- LaPtAsO [#129]: DFT (LDA) cell volume (8 atoms) 142.0 Å³
- Ga2Al2B3As7 [R3m]: DFT-HSE06 cell volume (hexagonal axes, Z = 3) 786.9 Å³
- V3Cu [#65]: DFT-PBEsol cell volume 100.0 Å³, number of formula units Z 2
- LaCoGeP [P4/nmm]: DFT-PBEsol cell volume (8 atoms) 151.7 Å³, volume per atom 18.97 Å³
- Nb6TeSe [#200]: DFT-r2SCAN cell volume 141.1 Å³, number of formula units Z 1
- LaBiO3 [C2/m]: DFT-PBEsol cell volume 357.0 Å³, number of atoms in the cell 20
- NaSbO3 [#63]: SevenNet-l3i5 (machine-learned potential) cell volume (40 atoms) 476.8 Å³
- Cd3S2Te [#186]: DFT-r2SCAN cell volume 342.0 Å³, number of atoms in the cell 12
- Zr5NbB5 [#12]: DFT-r2SCAN cell volume 337.6 Å³, number of atoms in the cell 22, volume per atom 15.35 Å³
- Y2BiNiO6 [#1]: r²SCAN+U+rVV10 cell volume 817.8 Å³, number of formula units Z 6
- SnCdO2 [#99]: DFT (LDA) cell volume (Z = 1) 64.39 Å³
- IrAgCuGa [#216]: r²SCAN+rVV10+SOC cell volume 223.1 Å³, number of atoms in the cell 16
- ZrGeSi2O8 [C2]: MACE-MPA-0+D3(BJ) (machine-learned potential) cell volume (24 atoms) 368.1 Å³
- NbBSe [#164]: DFT-r2SCAN cell volume (6 atoms) 95.04 Å³
- PtGeSTe [#12]: DFT-HSE06 cell volume (16 atoms) 343.3 Å³
- MnBr2 [#12]: r²SCAN+rVV10 cell volume (Z = 2) 158.8 Å³
- CsNa2NbO4 [#121]: PET-MAD-S 1.6 (machine-learned potential) cell volume 284.6 Å³, number of formula units Z 2, volume per atom 17.79 Å³
- BaMgH4 [#63]: DFT-r2SCAN cell volume 324.2 Å³, number of formula units Z 4
- MgVO3 [#2]: DFT-PBE cell volume 101.6 Å³, number of formula units Z 2, volume per atom 10.16 Å³
- LaScNb2O8 [#82]: DFT-HSE06 cell volume 298.9 Å³, number of atoms in the cell 24
- M'-YTaO4 [P2/c]: DFT-PBE cell volume (Z = 2) 151.2 Å³
- BaFe(PO4)(OH) [#19]: r²SCAN+U cell volume 444.2 Å³, number of formula units Z 4
- Sr2La2O2S3 [C2/m]: MACE-MPA-0 (machine-learned potential) cell volume (18 atoms) 454.5 Å³
- Ce2Si3B [P6/mmm]: DFT-PBE cell volume 215.4 Å³, number of formula units Z 2
- WBeB [#63]: DFT-r2SCAN cell volume 122.2 Å³, number of formula units Z 4, volume per atom 10.18 Å³
- RaAg2GeS4 [I-42m]: DFT-r2SCAN cell volume (Z = 2) 391.5 Å³
- Mg2Nb3W5 [#166]: DFT-r2SCAN cell volume (hexagonal axes) 4138 Å³, number of formula units Z 24
- Sr2TeF2 [#139]: DFT-HSE06 cell volume 229.2 Å³, number of atoms in the cell 10
- Ca3Ga9Al2 [#71]: DFT-r2SCAN cell volume 545.2 Å³, number of formula units Z 2
- SrNiH6 [#166]: rMS-RPBEl cell volume (hexagonal axes) 237.7 Å³, number of formula units Z 3
- Mo3Ir2Ni [#187]: DFT-r2SCAN cell volume 85.64 Å³, number of atoms in the cell 6
- SrMgSSe [#160]: PET-OMat-S (machine-learned potential) cell volume (hexagonal axes) 289.7 Å³, number of atoms in the cell 12